DFT results

When Ni2O5Y2 (space group C2/m, no. 12) is calculated with r²SCAN+U, the largest atomic moment is 1.68 μB, the magnetisation is 0.00 T and the lead of parallel spins over the best other order is -42 meV per magnetic atom.

We ran r2SCAN on Co3GaGe3 (space group P-1, no. 2) (remark: the magnetic order is undecided) and found that its largest atomic moment is 0.47 μB, its magnetisation is 0.00 T, its size of the spin polarisation at Fermi level is 0.00 % and its lead of parallel spins over the best other order is -2 meV per magnetic atom.

When Ge4Lu3ScV4 (space group P4mm, no. 99) is calculated with r2SCAN, the largest atomic moment is 1.94 μB, the magnetisation is 0.00 T, the size of the spin polarisation at Fermi level is 0.00 % and the lead of parallel spins over the best other order is -225 meV per magnetic atom.

When VSbF8 (space group P-1) is calculated with r²SCAN+rVV10, the largest atomic moment is 0.74 μB, the magnetisation is 0.00 T and the lead of parallel spins over the best other order is -7 meV per magnetic atom.

When B4FePr (space group Pbam, no. 55) is calculated with r2SCAN (remark: 4f moments left out), the largest atomic moment is 2.22 μB, the magnetisation is 0.36 T, the size of the spin polarisation at Fermi level is 27 % and the lead of parallel spins over the best other order is 8.5 meV per magnetic atom.

When MnOsAl4 (space group P4/mmm) is calculated with r2SCAN, the largest atomic moment is 2.95 μB, the magnetisation is 0.00 T, the size of the spin polarisation at Fermi level is 0.00 % and the lead of parallel spins over the best other order is -25 meV per magnetic atom.

When CoFeV2Zr2 (space group C2/m, no. 12) is calculated with r2SCAN, the largest atomic moment is 1.94 μB, the magnetisation is 0.00 T, the size of the spin polarisation at Fermi level is 0.00 % and the lead of parallel spins over the best other order is -21 meV per magnetic atom.

When AlMn2Ru2 (space group I4/mmm, no. 139) is calculated with r2SCAN, the largest atomic moment is 3.52 μB, the magnetisation is 0.00 T, the size of the spin polarisation at Fermi level is 0.00 % and the lead of parallel spins over the best other order is -222.2 meV per magnetic atom.

We ran r2SCAN on Ga2O6Ru (space group P21/c, no. 14) and found that its largest atomic moment is 0.50 μB, its magnetisation is 0.00 T and its lead of parallel spins over the best other order is -37 meV per magnetic atom.

When Co2Mg2NiSi (space group Cmcm, no. 63) is calculated with PBEsol, the largest atomic moment is 0.62 μB, the magnetisation is 0.00 T, the size of the spin polarisation at Fermi level is 0.00 % and the lead of parallel spins over the best other order is -4 meV per magnetic atom.

When Y3VO6 (space group R-3) is calculated with r²SCAN+U (remark: the magnetic order is undecided), the largest atomic moment is 1.59 μB, the magnetisation is 0.17 T and the lead of parallel spins over the best other order is 0.0 meV per magnetic atom.

We ran r²SCAN+rVV10 on LaP2V (space group Cm, no. 8) and found that its largest atomic moment is 1.66 μB, its magnetisation is 0.01 T, its size of the spin polarisation at Fermi level is 12 % and its lead of parallel spins over the best other order is -82 meV per magnetic atom.